DFT results

When CaPdZn in C2/m is calculated with r2SCAN meta-GGA, the electronic density of states at the Fermi level N(EF) is 0.40 per eV per atom.

We ran r2SCAN meta-GGA on CaY3Co in Pm-3m and found that its electronic density of states at the Fermi level N(EF) is 1.24 per eV per atom.

When Mg4Pd2In5 in P2/m is calculated with r2SCAN meta-GGA, the electronic density of states at the Fermi level N(EF) is 0.32 per eV per atom.

We ran r2SCAN meta-GGA on Sc2TiAl in P4/mmm and found that its electronic density of states at the Fermi level N(EF) is 0.61 per eV per atom.

We ran r2SCAN meta-GGA on Sc4Ni3Cu in P4/mmm and found that its electronic density of states at the Fermi level N(EF) is 0.61 per eV per atom.

When NiIr3 in I4/mmm is calculated with r2SCAN meta-GGA, the electronic density of states at the Fermi level N(EF) is 0.88 per eV per atom.

When PdAl2 in Pnma is calculated with r2SCAN meta-GGA, the electronic density of states at the Fermi level N(EF) is 0.23 per eV per atom.

When Y5SnTe4 in I4/m is calculated with r2SCAN+rVV10, the electronic density of states at the Fermi level N(EF) is 0.44 per eV per atom.

We ran r2SCAN meta-GGA on ScPd2AuZn2 in P-3m1 and found that its electronic density of states at the Fermi level N(EF) is 0.46 per eV per atom.

When La5SiTe4 in I4/m is calculated with r2SCAN+rVV10, the electronic density of states at the Fermi level N(EF) is 0.54 per eV per atom.

When BaFeGa3 in Pm-3m is calculated with r2SCAN meta-GGA, the electronic density of states at the Fermi level N(EF) is 0.34 per eV per atom.

We ran r2SCAN meta-GGA on Y2Ni3RuGa4 in P-4m2 and found that its electronic density of states at the Fermi level N(EF) is 0.49 per eV per atom.

We ran r2SCAN meta-GGA on LaRhPdGe2 in P4/nmm and found that its electronic density of states at the Fermi level N(EF) is 0.57 per eV per atom.

When Ni2VSn in C2/m is calculated with r2SCAN meta-GGA, the electronic density of states at the Fermi level N(EF) is 0.61 per eV per atom.

When LiReO3 in R3c is calculated with r2SCAN meta-GGA, the electronic density of states at the Fermi level N(EF) is 0.42 per eV per atom.

When Ba4BiAs2 in I-42d is calculated with r2SCAN+rVV10, the electronic density of states at the Fermi level N(EF) is 1.09 per eV per atom.